{"formula": "Sn5MgO6 (tin magnesium oxide)", "sg": "No. 99", "xc": "PET-OMAD-S+D3(BJ) (machine-learned potential)", "unit cell volume (12 atoms) [Å³]": 190.9, "volume per atom [Å³]": 15.91}
{"formula": "Ti3GaN (titanium gallium nitride)", "sg": "No. 221", "xc": "r²SCAN", "unit cell volume (Z = 1) [Å³]": 68.50}
{"formula": "VRuIrGa", "sg": "F-43m", "xc": "GGA-PBEsol", "unit cell volume (Z = 4) [Å³]": 215.0, "volume per atom [Å³]": 13.43}
{"formula": "Cs4MgI6 (cesium magnesium iodide)", "sg": "No. 229", "xc": "r²SCAN+rVV10", "unit cell volume (22 atoms) [Å³]": 1226, "volume per atom [Å³]": 55.71}
{"formula": "bromine", "sg": "No. 166", "xc": "PET-MAD-S 1.6+D3(BJ) (machine-learned potential)", "unit cell volume (hexagonal axes) [Å³]": 199.7, "number of atoms in the cell": 6, "volume per atom [Å³]": 33.28}
{"formula": "double perovskite Ba2ScNbO6", "sg": "Fm-3m", "xc": "MACE-MPA-0 (machine-learned potential)", "unit cell volume [Å³]": 577.4, "number of formula units Z": 4, "volume per atom [Å³]": 14.43}
{"formula": "TaPd8", "sg": "I4/mmm", "xc": "LDA", "unit cell volume (18 atoms) [Å³]": 258.8}
{"formula": "Nb-Zr-Zn compound NbZr2Zn3", "sg": "No. 123", "xc": "r²SCAN", "unit cell volume (6 atoms) [Å³]": 105.2, "volume per atom [Å³]": 17.54}
{"formula": "MgBe3O4 (magnesium beryllium oxide)", "sg": "No. 8", "xc": "GGA-PBEsol", "unit cell volume [Å³]": 129.6, "number of formula units Z": 2}
{"formula": "HgYOSe", "sg": "No. 5", "xc": "TM", "remark": "doubtful", "unit cell volume (16 atoms) [Å³]": 328.0}
{"formula": "Zr-Mo compound Zr2Mo", "sg": "No. 164", "xc": "EAM (force field)", "unit cell volume (6 atoms) [Å³]": 119.9}
{"formula": "C11H8N4", "sg": "P21/m", "xc": "r²SCAN+rVV10", "unit cell volume (Z = 2) [Å³]": 438.8}
{"formula": "Ni-Ru compound NiRu", "sg": "No. 123", "xc": "GGA-PBE", "unit cell volume (Z = 1) [Å³]": 24.77}
{"formula": "BaPd2Si (barium palladium silicide)", "sg": "No. 194", "xc": "r²SCAN", "unit cell volume [Å³]": 181.8, "number of atoms in the cell": 8, "volume per atom [Å³]": 22.73}
{"formula": "CsLaMo2O8 (cesium lanthanum molybdenum oxide)", "sg": "No. 15", "xc": "HSE", "unit cell volume (48 atoms) [Å³]": 719.0, "volume per atom [Å³]": 14.98}
{"formula": "ErGa7", "sg": "Fm-3m", "xc": "r²SCAN", "unit cell volume (Z = 4) [Å³]": 593.9, "volume per atom [Å³]": 18.56}